Simulation summary

* VGd2O5 (space group Pna21): r2SCAN+U net magnetization 0.00 μB per atom
* GaAuMg (space group P-62m): DFT (r2SCAN) CIELAB lightness 84, CIELAB red-green coordinate a* 2, b* (CIELAB color) 1, metric chroma C*ab 3
* Pb5As3O9Cl (space group P63/m): r2SCAN shifted to the HSE06 gap energy at which direct absorption first reaches 1 per micrometre 3.80 eV, calculated absorption threshold measured from the band-gap energy 0.15 eV, energy at which direct absorption first reaches 10 per micrometre 4.28 eV, α_direct at λ = 589 nm 0.00 per μm, theoretical maximum power conversion efficiency of a 0.5 μm thick solar cell from direct absorption 0.3 %
* In2O (space group P6222): DFT (r2SCAN) mass per unit volume 5.96 g/cm^3, ΔE vs. competing phases 107 meV per atom, E_coh per atom 3.47 eV per atom, density of states at the Fermi level 0.11 per eV per atom [observed: In2O (phase not stated): density 6.99 g/cm³]
* PaSe2I2 (space group C2/m): r2SCAN+rVV10 mean Bader atomic volume of protactinium 20.9 Å^3, mean Bader atomic volume of selenium 33.1 Å^3, mean Bader atomic volume of iodine 45.1 Å^3
* Ca2Ba2As2O (space group I4/mmm), conduction electrons: HSE06 with spin–orbit coupling maximum S²σ/τ at room temperature 2.9 ×10¹⁰ W/(m K² s), maximum S²σ/τ at 600 K 7.8 ×10¹⁰ W/(m K² s), maximum S²σ/τ at 900 K 13 ×10¹⁰ W/(m K² s)
* R-3m Bi2GeTe4 (0001) covered by Pnnm PtO2 (010): r2SCAN+rVV10 with HSE06 band edges hole barrier from the film into the substrate -1.33 eV, electron barrier from the substrate into the film 0.436 eV
* β-tridymite SiO2 (space group P63/mmc): DFT (r2SCAN) energy above hull (E_hull) 24 meV per atom, E_coh per atom 6.45 eV per atom, mass per unit volume 1.97 g/cm^3 [observed: density 2.2 g/cm³ (high tridymite, given as specific gravity); SiO2 (phase not stated): cohesive energy 6.41 eV per atom]
* alpha-PbO2-type GeO2: DFT-PBEsol (remark: doubtful) hole effective mass (harmonic mean over directions) 0.830 m0
* CrFeTeO6 (space group P42nm): r2SCAN+U shifted to the HSE06 gap energy at which direct absorption first reaches 1 per micrometre 3.07 eV, calculated absorption threshold measured from the band-gap energy 0.23 eV, energy at which direct absorption first reaches 10 per micrometre 3.56 eV, α_direct at λ = 589 nm 0.00 per μm, theoretical maximum power conversion efficiency of a 0.5 μm thick solar cell from direct absorption 3.9 %
* Ti4PtS8 (space group C2/m), (2 0 -1)-oriented surface, half a layer of Pt termination above 3 S: DFT (r2SCAN) surface energy 0.34 J/m2
* LaAu2Sn2 (space group I4/mmm), on the lattice of LaAu2Ge2: DFT (r2SCAN) lowest ω_opt(Γ) (< 0 if imaginary) -53.27 cm^-1
* Ni3Zr5 (space group P4/mmm): SevenNet-0 (machine-learned potential) Voigt–Reuss–Hill shear modulus 17.55 GPa, E_VRH 50.09 GPa, elastic tensor component C11 135.6 GPa, elastic tensor component C12 107.0 GPa, elastic tensor component C13 99.37 GPa, elastic tensor component C33 142.0 GPa
* Cd3Ni2La2 (space group Cmmm): DFT (r2SCAN) formation enthalpy -0.27 eV per atom
* WCu2Te4 (space group P-42m), at 300 K: r2SCAN+rVV10 median group velocity vg of the heat carriers in the direction of maximum thermal conductivity 1.1 km/s, median lifetime of heat-carrying phonons along the direction of highest thermal conductivity 28 ps
* SnCo5Li4O12 (space group C2/m), 119Sn Mössbauer resonance: DFT (r2SCAN) Sn IS vs. CaSnO3 or SnO2 0.37 mm/s, Sn quadrupole splitting -0.49 mm/s, principal component of the electric field gradient at the tin site 5.87 ×10²¹ V/m², ηQ(Sn) 0.03